Computed values

Within DFT (r2SCAN), Au5In (No. 12) is found to have an elastic constant (C11) of 150 GPa, an elastic constant (C12) of 131 GPa, an elastic constant (C13) of 125 GPa, an elastic constant (C22) of 152 GPa, an elastic constant (C23) of 132 GPa and an elastic constant (C33) of 152 GPa.
Within HSE06+D3, P2Se3S (No. 8) is found to have a calculated band gap of 1.1 eV.
Within DFT (r2SCAN), Hf4Zr3N (Cmc21) is found to have a density of 10.40 g/cm³, an energy above competing phases of 25 meV/atom, a cohesive energy of 6.43 eV/atom and a states at Fermi level of 0.57 per eV per atom.
K2FeVS4 (Fddd) was studied in r2SCAN+rVV10 shifted to the HSE06 gap, where its calculated onset above band gap equals 0.58 eV, its onset of direct absorption at 10 per μm equals 2.97 eV, its direct absorption at 589 nm equals 0.00 per μm and its efficiency of an ideal solar cell 0.5 μm thick by direct absorption equals 8.3 %.
Ag3TaBr2Cl6 (No. 12) was studied in r2SCAN+rVV10, where its nearest neighbours (Ta–Cl) equals 2.35 Å and its nearest neighbours (Ag–Br) equals 2.60 Å.
MgCo2SbO6 (No. 146) was studied in hybrid DFT (HSE06), where its calculated least direct gap equals 4.02 eV and its calculated band gap with spin-orbit coupling equals 3.93 eV.
Y2AlGe2 (No. 71) was studied in DFT (r2SCAN), where its bulk modulus equals 85 GPa.
WMo2Se6 (No. 187) was studied in r2SCAN and r2SCAN+rVV10, where its electronic permittivity equals 11.9, its ionic permittivity equals 0.23, its refractive index equals 3.44, its birefringence equals 1.479, its reflectance below the gap equals 0.302 and its electronic polarisability equals 35.8 Å³ per formula unit.
Within r2SCAN+rVV10, LuBiO4 (No. 65) is found to have a volume of 14 Å³ per atom.
DyTlPo2 (R-3m) was studied in r2SCAN+rVV10, where its volume equals 36 Å³ per atom.
Within r2SCAN+rVV10, C2H5O3Re (No. 14) is found to have a shear modulus of 5.9 GPa, a Young's modulus of 15.4 GPa, a Poisson ratio of 0.31, a density of 3.81 g/cm³, a hydrostatic bulk modulus of 13.3 GPa and a universal anisotropy index of 1.5.
Ba3SrAu2 (No. 12) was studied in r2SCAN+rVV10, where its field gradient Vzz (Sr) equals 1.08 ×10²¹ V/m², its quadrupole coupling size (Sr) equals 8.00 MHz and its highest NQR line (Sr) equals 1.33 MHz.
Ba5Ca2 (C2/c) was studied in DFT (r2SCAN), where its cohesive energy equals 2.04 eV/atom and its density equals 3.07 g/cm³.
An isolated Co solute atom in omega-phase Zr was studied in DFT (r2SCAN) (remark: it replaces Zr), where its heat of solution from its element equals 0.70 eV, its heat of solution at saturation equals 1.34 eV, its change of volume equals -9.7 Å³ per solute atom and its solute moment equals 1.7 μB.
Within DFT (r2SCAN), Gd2ZnTiO6 (P21/c) is found to have a mean on site force constant (Gd) of 210 N/m, a mean on site force constant (Zn) of 136 N/m, a mean on site force constant (Ti) of 333 N/m and a mean on site force constant (O) of 174 N/m.
Within DFT (r2SCAN), a (11-20)-oriented surface of Mg2Pb3S3Se2 (No. 160) (slab thickness = 4.0 Å) is found to have a surface energy of 0.2 J/m².